Calculated properties

formula & symmetry & method & remark & result \\
\hline
Al$_3$Cu$_2$Ca & #191 & GGA-PBEsol & - & cell volume (Z = 1) 100.6 Å³; volume per atom 16.76 Å³ \\
IrTiGe & #187 & GGA-PBEsol & - & cell volume V (Z = 1) 44.20 Å³ \\
Zn3TeSe2 & Cc & HSEsol & - & cell volume 578.6 Å³; number of formula units Z 4 \\
AgCu$_3$Ti$_4$Zr$_4$ & #8 & PET-OMat-S (machine-learned potential) & - & cell volume 430.5 Å³; number of atoms in the cell 24; volume per atom 17.94 Å³ \\
WScO$_4$ & #65 & GGA-PBEsol & - & unit cell volume 137.9 Å³; number of formula units Z 2 \\
GaIn$_5$S$_8$ & #82 & HISS & - & unit-cell volume (28 atoms) 646.6 Å³; volume per atom 23.09 Å³ \\
manganese aluminum boride MAB phase & #65 & GGA-PBEsol & - & conventional cell volume 88.34 Å³; number of atoms in the cell 10; volume per atom 8.834 Å³ \\
La2CuVS6 & Fm-3m & SevenNet-0 (machine-learned potential) & - & unit cell volume 784.9 Å³; number of formula units Z 4 \\
ZnMg & #63 & PET-OMAD-S (machine-learned potential) & - & unit cell volume (8 atoms) 140.6 Å³ \\
Hf$_4$C$_3$N & #65 & GGA-PBEsol & - & unit cell volume 192.0 Å³; number of atoms in the cell 16; volume per atom 12.00 Å³ \\
C6H5BrN2 & P-1 & HSE06+D3(BJ) & doubtful: the cell isn't fully relaxed & volume of the conventional unit cell (28 atoms) 343.9 Å³ \\
Ir$_2$BaSb$_2$ & #139 & DFT-LDA & - & unit-cell volume 236.4 Å³; number of formula units Z 2 \\
CdTbCsSe$_3$ & #63 & LAK & - & unit-cell volume 795.8 Å³; number of atoms in the cell 24; volume per atom 33.16 Å³ \\
CuLaSrN$_2$ & #62 & r²SCAN & - & unit-cell volume 374.2 Å³; number of formula units Z 4 \\
dititanium nitride & #164 & r2SCAN+rVV10 & - & cell volume (3 atoms) 36.78 Å³ \\
InSiHS & #11 & r2SCAN+rVV10 & - & volume of the conventional unit cell (32 atoms) 688.0 Å³ \\
Al2InGaN4 & I-4 & MACE-MPA-0 (machine-learned potential) & - & volume of the unit cell 192.7 Å³; number of formula units Z 2 \\
PdPtAgIn & I4/mmm & r²SCAN & - & unit cell volume (Z = 4) 268.4 Å³ \\
BiHg$_2$La & #225 & GGA-PBEsol & - & conventional cell volume 429.3 Å³; number of formula units Z 4 \\
Ga$_6$Pd & #123 & SOGGA & - & volume of the unit cell (7 atoms) 121.1 Å³; volume per atom 17.30 Å³ \\
ZrGe2N4 & P21/m & r²SCAN & - & unit cell volume (14 atoms) 193.8 Å³ \\
CrTaTi$_4$C$_4$ & #156 & HISS & doubtful & volume of the unit cell (Z = 1) 119.9 Å³; volume per atom 11.99 Å³ \\
Be$_3$Co$_2$Fe$_7$ & #71 & r²SCAN & - & unit-cell volume 254.4 Å³; number of atoms in the cell 24 \\
MnYCsCl$_6$ & #162 & PET-OMat-S (machine-learned potential) & - & cell volume 631.3 Å³; number of atoms in the cell 18 \\
Fe$_7$Mg$_4$Ge$_6$ & #229 & GGA-PBE & - & cell volume V 495.4 Å³; number of atoms in the cell 34; volume per atom 14.57 Å³ \\
YHf2N3 & P-3m1 & r²SCAN & - & volume of the conventional unit cell 74.46 Å³; number of formula units Z 1; volume per atom 12.41 Å³ \\
Zr$_3$InSe$_4$ & #221 & GGA-PBEsol & - & unit cell volume 168.5 Å³; number of atoms in the cell 8 \\
brookite TiO2 & Pbca & GFN1-xTB (tight binding) & - & cell volume V 230.4 Å³; number of atoms in the cell 24; volume per atom 9.600 Å³ \\
AlW$_2$Ti & #225 & GGA-PBEsol & - & unit cell volume 243.8 Å³; number of formula units Z 4; volume per atom 15.24 Å³ \\
Mn$_2$PrSrO$_5$F & #4 & r²SCAN & - & cell volume (20 atoms) 241.0 Å³ \\
AuRh$_5$C$_4$ & #11 & r²SCAN & - & volume of the unit cell 1006 Å³; number of formula units Z 8 \\
AuCu3-type In$_3$Sc & #221 & GGA-PBE & - & cell volume (Z = 1) 92.51 Å³; volume per atom 23.13 Å³ \\